Simulation summary

r2SCAN+rVV10 run on NaScTe₄ in P4/nbm, #125 finished: Sc 3d electron count per atom (filled states) = 1.8, normalized first moment of the occupied Sc 3d projected density of states about the VBM = -2.78 eV, Te 5s electron count per atom (filled states) = 1.8, normalized first moment of the occupied Te 5s projected density of states about the VBM = -11.79 eV, Te 5p electron count per atom (filled states) = 4.4, normalized first moment of the occupied Te 5p projected density of states about the VBM = -3.38 eV